With r²SCAN, we obtain for CeY2UO8 (Pmmm, No. 47) an electrons per atom (filled shells, U 6d) of 1.5, a band centre from the valence band top (filled shells, U 6d) of -3.89 eV, an electrons per atom (filled shells, U 5f) of 2.4, a band centre from the valence band top (filled shells, U 5f) of -2.11 eV, an electrons per atom (filled shells, O 2p) of 4.7 and a band centre from the valence band top (filled shells, O 2p) of -2.21 eV.
Calculations on amorphous Ga0.7Si0.3O1.65 deposited on GaN with dielectric-dependent PBE0 (remark: a learned potential made the glass) yield a calculated insulator gap of 6.032 eV.
Calculations on NiOCl (Pmmn) with HSE06 yield a calculated gap of one spin of 3.56 eV.
Calculations on Sc4SnC2Sb (P-6m2) with BEEF-vdW yield a formation energy of -0.74 eV per atom.
With r²SCAN, we obtain for La3Au4Al7 (C2/m, No. 12) a plasma frequency of 3.22 eV, a rms Fermi velocity of 4.62 ×10⁵ m/s, a resistivity times mean free path of 24.0 ×10⁻¹⁶ Ω m², a lowest plasma frequency of 2.49 eV, a highest plasma frequency of 3.98 eV and a resistivity times mean free path along best axis of 15.8 ×10⁻¹⁶ Ω m².
With r2SCAN+U+rVV10, we obtain for MgCo5MnO12 (P1, No. 1) a field gradient Vzz (Mg) of -0.83 ×10²¹ V/m², a field gradient's asymmetry (Mg) of 0.15, a quadrupole coupling size (Mg) of 4.00 MHz, a highest NQR line (Mg) of 1.19 MHz, a field gradient Vzz (Mn) of 2.82 ×10²¹ V/m² and a field gradient's asymmetry (Mn) of 0.47.
Calculations on Ba3LaIr (P4/mmm, No. 123) with r2SCAN, for the best-conducting or the mean polarisation yield an energy of the lowest plasmon for the best-conducting or the mean polarisation of 8.53 eV.
With r²SCAN, we obtain for La2AgZn7 (P-4m2) a calculated band gap of 0.00 eV.
With TASK, we obtain for Pb4HgZnTe6 (P3m1, No. 156) a hole mass (harmonic mean over directions) of 0.583 m_e.
With r2SCAN shifted to the HSE06 gap, we obtain for Ac2ZrP2N6 (R-3m, No. 166) a refractive index at 589 nm (across c) of 2.66 and a refractive index at 589 nm (along c) of 2.57.
With r²SCAN, we obtain for sulfoapatite Ba10(PO4)6S a calculated band gap of 3.45 eV.
Calculations on the MgInBi(001) surface (Pnma, No. 62) (12.8 Å slab) with PBEsol yield a surface energy of 0.64 J/m².
Calculations on Mn2CoAl (F-43m, No. 216) (uniaxial [001] strain of -0.5%) with r²SCAN yield a lowest optical phonon at the zone centre (negative if imaginary) of 168.2 cm⁻¹.
Calculations on Hg5Ta2Te2S2 (P-3m1, No. 164) with r²SCAN yield a density of 9.53 g/cm³, a cohesive energy of 3.02 eV/atom and a states at Fermi level of 0.22 per eV per atom.
Calculations on Ca3Al3N5 (P-1, No. 2) with HSE06 yield a calculated least direct gap of 3.95 eV and a calculated band gap with spin-orbit coupling of 3.81 eV.
With MS1, we obtain for C incorporated on the N sublattice in Ti3ZnN (Cmcm, No. 63) (1 out of 6) a density of states within about 0.4 eV of the Fermi level of 0.661 states/eV per atom.